First-principles data

cubic Laves phase Co2Ta by r2SCAN => energy above hull 34 meV/atom, cohesive energy 5.91 eV/atom, states at Fermi level 0.68 per eV per atom, unenhanced Sommerfeld coefficient 4.83 mJ/(mol K²), density 12.89 g/cm³, formation energy with spin-orbit coupling -0.107 eV/atom [observed: Co2Ta (α, MgZn2 type, P63/mmc): density 12.73 g/cm³ (X-ray density, X-ray diffraction)]
tetragonal Sn2Ru [I4/mcm, no. 140] by r2SCAN => energy above hull 68 meV/atom, cohesive energy 4.37 eV/atom, states at Fermi level 0.57 per eV per atom, unenhanced Sommerfeld coefficient 4.05 mJ/(mol K²), density 9.57 g/cm³, formation energy with spin-orbit coupling -0.088 eV/atom
orthorhombic CrGd8Te13Cl [Cmc21, no. 36] by r²SCAN+rVV10 => energy above hull 0.0 meV/atom, cohesive energy 4.72 eV/atom, states at Fermi level 0.03 per eV per atom, unenhanced Sommerfeld coefficient 1.6 mJ/(mol K²), density 7.51 g/cm³, formation energy with spin-orbit coupling -1.585 eV/atom
SrGa4Al3 [P4/mmm] by r2SCAN => energy above hull 87 meV/atom, cohesive energy 3.20 eV/atom, states at Fermi level 0.27 per eV per atom, unenhanced Sommerfeld coefficient 5.12 mJ/(mol K²), density 4.46 g/cm³
rhombohedral Ti3KS6 [R-3, no. 148] by r2SCAN => energy above hull 0.0 meV/atom, cohesive energy 4.89 eV/atom, states at Fermi level 0.45 per eV per atom, unenhanced Sommerfeld coefficient 10.6 mJ/(mol K²), density 2.56 g/cm³
monoclinic GaAu11Ba [C2/m, no. 12] by r2SCAN => energy above hull 19 meV/atom, cohesive energy 3.53 eV/atom, states at Fermi level 0.26 per eV per atom, unenhanced Sommerfeld coefficient 8.1 mJ/(mol K²), density 15.45 g/cm³, formation energy with spin-orbit coupling -0.251 eV/atom
monoclinic FeZrScSi2 [C2/m, no. 12] by r2SCAN => energy above hull 10 meV/atom, cohesive energy 5.50 eV/atom, states at Fermi level 0.42 per eV per atom, unenhanced Sommerfeld coefficient 4.95 mJ/(mol K²), density 5.06 g/cm³
tetragonal BiGa2Zn2 [I4/mmm, no. 139] by r2SCAN => energy above hull 137 meV/atom, cohesive energy 2.05 eV/atom, states at Fermi level 0.33 per eV per atom, unenhanced Sommerfeld coefficient 3.85 mJ/(mol K²), density 8.15 g/cm³, formation energy with spin-orbit coupling 0.127 eV/atom